Within PBEsol+DMFT, a (112̄0)-oriented Co₂Ni₇ surface (P3̄1m) (4.2 Å thick film) is found to have an electronic heat capacity coefficient γ of 315.90 mJ/(mol K²).

a (110)-oriented Ru₂Co₂CuAl₅ surface (P4/mmm) (4.2 Å thick film) was studied in PBEsol+DMFT, where its electronic heat capacity coefficient γ equals 40.32 mJ/(mol K²).

Within PBEsol+DMFT, TaCuRhZn (I4̄m2) is found to have an electronic heat capacity coefficient γ of 12.196 mJ/(mol K²).

Within PBEsol+DMFT, Co₄Si (I4/m) (-1.5% strain applied along the [001] axis) is found to have an electronic heat capacity coefficient γ of 35.430 mJ/(mol K²).

a (100)-oriented Ti₂Pt₂In surface (P4/mbm) (7.4 Å thick film) was studied in PBEsol+DMFT, where its electronic heat capacity coefficient γ equals 9.950 mJ/(mol K²).

D022 vanadium trialuminide (VAl3) (under biaxial strain of -1% in the (110) plane) was studied in PBEsol+DMFT, where its electronic heat capacity coefficient γ equals 2.888 mJ/(mol K²).

The (11-20) surface of Co2NiCu (P3m1) (3.7 Å film) was studied in PBEsol+DMFT, where its electronic heat capacity coefficient γ equals 121.72 mJ/(mol K²).

Within PBEsol+DMFT, CrFe₅Al₄ (P4/mmm) (+2.25% strain applied along the [001] axis) is found to have an electronic heat capacity coefficient γ of 47.82 mJ/(mol K²).

Within PBEsol+DMFT, ScRhPt₂ (P4/mmm) is found to have an electronic heat capacity coefficient γ of 8.160 mJ/(mol K²).

Within PBEsol+DMFT, HfTiCu (P4/nmm) is found to have an electronic heat capacity coefficient γ of 3.888 mJ/(mol K²).

Fe₄CoMn₃ (P4/mmm) was studied in PBEsol+DMFT, where its electronic heat capacity coefficient γ equals 57.880 mJ/(mol K²).

Within PBEsol+DMFT, Zr₃VS₂Se₆ (P3m1) is found to have an electronic heat capacity coefficient γ of 71.96 mJ/(mol K²).

Within PBEsol+DMFT, TaTiVSi₆ (Fmm2) is found to have an electronic heat capacity coefficient γ of 10.278 mJ/(mol K²).

Within PBEsol+DMFT, MgHfPd₂ (Fm3̄m) (under biaxial strain of +1% in the (111) plane) is found to have an electronic heat capacity coefficient γ of 5.544 mJ/(mol K²).

Within PBEsol+DMFT, Co₃PtCu₄ (P2/m) (under biaxial strain of +1.6% in the (001) plane) is found to have an electronic heat capacity coefficient γ of 192.72 mJ/(mol K²).

Within PBEsol+DMFT, a (101̄0)-oriented TiPd₇Cu₄ surface (P3̄m1) (3.7 Å thick film) is found to have an electronic heat capacity coefficient γ of 32.96 mJ/(mol K²).

vanadium disulfide (VS2) (P6₃/mmc) (in the NbS₂ lattice) was studied in PBEsol+DMFT, where its electronic heat capacity coefficient γ equals 15.267 mJ/(mol K²).

Within PBEsol+DMFT, Ru₆CoCu (Pm3̄) is found to have an electronic heat capacity coefficient γ of 50.944 mJ/(mol K²).

Hf₂VC₃ (I4/mmm) was studied in PBEsol+DMFT, where its electronic heat capacity coefficient γ equals 6.216 mJ/(mol K²).

MnCo₂ (Cmcm) was studied in PBEsol+DMFT, where its electronic heat capacity coefficient γ equals 12.471 mJ/(mol K²).

MgNi (P4/mmm) was studied in PBEsol+DMFT, where its electronic heat capacity coefficient γ equals 3.116 mJ/(mol K²).

Within PBEsol+DMFT, TaV2C2 (R-3m) (+0.8% biaxial strain in the (11-20) plane) is found to have an electronic heat capacity coefficient γ of 7.935 mJ/(mol K²).

Within PBEsol+DMFT, NbW₂S₄ (C2/m) is found to have an electronic heat capacity coefficient γ of 8.673 mJ/(mol K²).

ZrNb₂WC₄ (C2/m) was studied in PBEsol+DMFT, where its electronic heat capacity coefficient γ equals 7.544 mJ/(mol K²).